Task: estimate the r2SCAN+rVV10 result for GeNbTe6 (space group Pm).
Answer: E_exf 31.7 meV/Å^2 and exfoliation energy per unit area without the van der Waals term 12.96 meV/Å^2

Task: estimate the r2SCAN+rVV10 result for TaCoSe4 (space group Pmn2_1).
Answer: E_exf 22.1 meV/Å^2, exfoliation energy E_exf 75 meV/atom, single-layer electronic density of states at the Fermi energy 0.17 per eV per atom, single-layer band overlap 0.15 eV and work function of the layer 5.23 eV

Task: estimate the r2SCAN+rVV10 result for BaSrRhGe (space group R3m).
Answer: E_exf 38.5 meV/Å^2, exfoliation energy E_exf 155 meV/atom, single-layer electronic density of states at the Fermi energy 0.70 per eV per atom, ΔV_vac across the monolayer 0.07 eV and net magnetic moment of the monolayer 0.43 μB per formula unit

Q: What does r2SCAN+rVV10 give for SnCd3Br8 (space group R-3m)?
A: The E_exf is 11.9 meV/Å^2, the exfoliation energy E_exf is 57 meV/atom and the exfoliation energy from a more stable stacking is 12.1 meV/Å^2.

Task: estimate the r2SCAN+U+rVV10 result for V2O5 (space group P4/nmm).
Answer: E_exf 23.0 meV/Å^2

Task: estimate the r2SCAN+rVV10 result for BiSbTeSe2 (space group R3m).
Answer: E_exf 20.5 meV/Å^2, exfoliation energy E_exf 62 meV/atom, ΔV_vac across the monolayer 0.64 eV and monolayer thickness between outermost atomic centers 7.03 Å

Q: What does r2SCAN+rVV10 give for RbAl(NH2)4 (space group P4/n)?
A: The E_exf is 18.9 meV/Å^2, the exfoliation energy E_exf is 35 meV/atom, the ionisation energy of the monolayer is 4.43 eV and the electron affinity of the monolayer is 0.79 eV.

Q: What does r2SCAN+rVV10 give for ErFeB (space group P4/nmm)?
A: The E_exf is 115.7 meV/Å^2 and the exfoliation energy per unit area without the van der Waals term is 96.26 meV/Å^2.

Task: estimate the r2SCAN+rVV10 result for C6H4Cl2N2NiS (space group Pmma).
Answer: E_exf 17.0 meV/Å^2, exfoliation energy E_exf 24 meV/atom, ionisation energy of the monolayer 5.21 eV and electron affinity of the monolayer 3.66 eV

Task: estimate the r2SCAN+rVV10 result for ReTlO2F4 (space group P-42_1m).
Answer: E_exf 15.2 meV/Å^2, exfoliation energy E_exf 26 meV/atom and ionisation energy of the monolayer 8.63 eV

Task: estimate the r2SCAN+U+rVV10 result for MnCa2O3Cl (space group P4/nmm).
Answer: E_exf 24.6 meV/Å^2, exfoliation energy E_exf 24 meV/atom, ionisation energy of the monolayer 5.83 eV and electron affinity of the monolayer 4.35 eV

Q: What does r2SCAN+rVV10 give for HgC10N2H8Br2 (space group Cmmm)?
A: The E_exf is 19.0 meV/Å^2, the exfoliation energy E_exf is 37 meV/atom and the ionisation energy of the monolayer is 5.13 eV.

Task: estimate the r2SCAN+rVV10 result for CrCuP2S6 (space group P2_1/c).
Answer: E_exf 18.4 meV/Å^2, exfoliation energy E_exf 56 meV/atom, ionisation energy of the monolayer 6.19 eV and electron affinity of the monolayer 4.74 eV

Task: estimate the r2SCAN+U+rVV10 result for Cr3CoCl12 (space group R-3).
Answer: E_exf 13.1 meV/Å^2

Task: estimate the r2SCAN+U+rVV10 result for V2MgCl6 (space group C2/m).
Answer: E_exf 12.7 meV/Å^2, exfoliation energy E_exf 47 meV/atom, ionisation energy of the monolayer 6.09 eV and electron affinity of the monolayer 2.73 eV

Q: What does r2SCAN+rVV10 give for Gd2NBr2 (space group P-3m1)?
A: The E_exf is 16.2 meV/Å^2 and the exfoliation energy per unit area without the van der Waals term is 2.41 meV/Å^2.

Task: estimate the r2SCAN+rVV10 result for La2Pb4O7 (space group P-1).
Answer: E_exf 20.3 meV/Å^2, exfoliation energy E_exf 41 meV/atom, ionisation energy of the monolayer 5.03 eV and electron affinity of the monolayer 2.00 eV

Q: What does r2SCAN+rVV10 give for PaCl3 (space group Cmcm)?
A: The E_exf is 7.6 meV/Å^2, the exfoliation energy E_exf is 31 meV/atom and the exfoliation energy from a more stable stacking is 16.7 meV/Å^2.

Q: What does r2SCAN+rVV10 give for MgSrAsI (space group R-3m)?
A: The E_exf is 11.4 meV/Å^2, the exfoliation energy E_exf is 25 meV/atom and the exfoliation energy from a more stable stacking is 11.7 meV/Å^2.

Task: estimate the r2SCAN+rVV10 result for IrLaCa2 (space group Cmcm).
Answer: E_exf 68.6 meV/Å^2, exfoliation energy E_exf 326 meV/atom, single-layer electronic density of states at the Fermi energy 0.76 per eV per atom, work function of the layer 2.96 eV and net magnetic moment of the monolayer 0.43 μB per formula unit

Task: estimate the r2SCAN+rVV10 result for SiP (space group R3m).
Answer: E_exf 16.9 meV/Å^2, exfoliation energy E_exf 45 meV/atom, ionisation energy of the monolayer 6.20 eV and electron affinity of the monolayer 4.53 eV

Q: What does r2SCAN+rVV10 give for GeVTe3 (space group P-1)?
A: The E_exf is 20.0 meV/Å^2, the exfoliation energy E_exf is 83 meV/atom and the ionisation energy of the monolayer is 5.25 eV.

Task: estimate the r2SCAN+rVV10 result for VS2 (space group R-3m).
Answer: E_exf 22.6 meV/Å^2, exfoliation energy E_exf 69 meV/atom, exfoliation energy from a more stable stacking 23.8 meV/Å^2 and ionisation energy of the monolayer 5.74 eV

Task: estimate the r2SCAN+rVV10 result for NbP2Se6 (space group P1).
Answer: E_exf 16.8 meV/Å^2, exfoliation energy E_exf 66 meV/atom, ionisation energy of the monolayer 5.43 eV and electron affinity of the monolayer 4.76 eV